## NaLaPd₂In₄ [Amm2, orthorhombic]
r2SCAN meta-GGA results
volume of the unit cell (16 atoms): 366.9 Å³
volume per atom: 22.93 Å³

## PbFCl-type SrClF
r2SCAN0 results
volume of the conventional unit cell (Z = 2): 117.6 Å³

## MoPt₂ [Immm, orthorhombic]
HSEsol+SOC results
cell volume V: 87.55 Å³
number of formula units Z: 2
volume per atom: 14.59 Å³

## Ca₃MgF₈ [Cmmm, orthorhombic]
PET-MAD-S 1.6+D3(BJ) (machine-learned potential) results
volume of the conventional unit cell (24 atoms): 298.7 Å³

## HgCl₂ [Cmc2₁, orthorhombic]
r2SCAN+D3(BJ) results
remark: doubtful
conventional cell volume: 335.0 Å³
number of formula units Z: 4
volume per atom: 27.92 Å³

## HgPb₃Se₃Te [R3m, rhombohedral]
r2SCAN meta-GGA results
conventional cell volume (hexagonal axes, Z = 3): 776.6 Å³
volume per atom: 32.36 Å³

## Ti₂CuAg [P4mm, tetragonal]
r2SCAN meta-GGA results
cell volume V (4 atoms): 61.88 Å³

## RhCuAl₄ [I422, tetragonal]
DFT (PBE) results
cell volume: 183.7 Å³
number of atoms in the cell: 12
volume per atom: 15.30 Å³

## Al₂O₃ [Pnnm, orthorhombic]
DFT (PBEsol) results
cell volume V (Z = 2): 137.7 Å³
volume per atom: 13.77 Å³

## ScMoO4 [Pbcn]
r2SCAN+U results
unit cell volume: 277.0 Å³
number of formula units Z: 4

## Ca₃Pd₄Pb₁₃ [P4₂/mmc, tetragonal]
r2SCAN meta-GGA results
unit cell volume: 1080 Å³
number of atoms in the cell: 40

## CsHfO₂F [P4/mmm, tetragonal]
r2SCAN+rVV10 results
unit-cell volume (5 atoms): 76.30 Å³
volume per atom: 15.26 Å³

## ZnInGaO4 [R3m]
r2SCAN meta-GGA results
cell volume V (hexagonal axes, Z = 3): 244.4 Å³

## Ba₂MgTe₃ [Pnma, orthorhombic]
r2SCAN meta-GGA results
volume of the unit cell (Z = 4): 911.3 Å³

## Ba₂Sr₂CaO₅ [Cm, monoclinic]
HSEsol+SOC results
unit cell volume: 351.1 Å³
number of formula units Z: 2

## Ca3CoGa3Ge2 [P-62m]
r2SCAN meta-GGA results
volume of the unit cell: 179.0 Å³
number of formula units Z: 1
volume per atom: 19.89 Å³

## La₂ScGaO₆ [P2₁/c, monoclinic]
MACE-MPA-0 (machine-learned potential) results
volume of the unit cell: 256.9 Å³
number of atoms in the cell: 20
volume per atom: 12.84 Å³

## Sc2YGaN4 [Pmmm]
PET-OMAD-S (machine-learned potential) results
volume of the conventional unit cell: 92.48 Å³
number of atoms in the cell: 8

## SrOs₃PtSb₁₂ [R3̄, rhombohedral]
r2SCAN meta-GGA results
conventional cell volume (hexagonal axes, Z = 3): 1244 Å³
volume per atom: 24.39 Å³

## LiZrPtGa [F-43m]
DFT (PBEsol) results
unit cell volume: 246.7 Å³
number of formula units Z: 4

## Mg₂LaSc₃Zr₂O₂ [Fmmm, orthorhombic]
DFT (PBEsol) results
unit cell volume: 746.5 Å³
number of formula units Z: 4

## TaPtAl₂ [I4/mmm, tetragonal]
r2SCAN meta-GGA results
conventional cell volume (8 atoms): 124.9 Å³

## ordered CdS₀.₂Te₀.₈ [C2/m, monoclinic]
DFT (PBEsol) results
unit cell volume (20 atoms): 509.3 Å³

## Rb₂Pt₂Pb [Ibam, orthorhombic]
r2SCAN meta-GGA results
unit-cell volume (Z = 4): 722.8 Å³

## Co₃Ni₃PdZn [P4mm, tetragonal]
DFT (PBEsol) results
conventional cell volume: 90.13 Å³
number of atoms in the cell: 8

## Al₃InSb₄ [P4̄3m, cubic]
MACE-MPA-0 (machine-learned potential) results
conventional cell volume: 250.6 Å³
number of formula units Z: 1

## CuGaSi₂As₄ [I4̄2m, tetragonal]
HSE06 hybrid DFT results
cell volume V (Z = 2): 338.4 Å³
volume per atom: 21.15 Å³

## Li₃NbO₄ [Pmn2₁, orthorhombic]
r2SCAN meta-GGA results
conventional cell volume (16 atoms): 177.5 Å³
volume per atom: 11.09 Å³

## BaRh₂Mg₃ [P6/mmm, hexagonal]
DFT (PBEsol) results
cell volume: 129.2 Å³
number of formula units Z: 1

## ZnGa₂ [Fm3̄m, cubic]
optB88-vdW results
cell volume V: 229.2 Å³
number of atoms in the cell: 12

## orthorhombic LaTaO₄
DFT (PBE) results
unit cell volume (Z = 4): 333.4 Å³

## MgCu₇O₈ [Cm, monoclinic]
r2SCAN meta-GGA results
unit cell volume: 360.4 Å³
number of atoms in the cell: 32
volume per atom: 11.26 Å³